With PBEsol, we obtain for MoNi5 (P-62m, No. 189) a cell length a of 4.350 Å, a c of 4.054 Å, a mass per unit volume of 9.735 g cm⁻³ and an average nearest-neighbor distance ⟨dNN⟩ of 2.483 Å.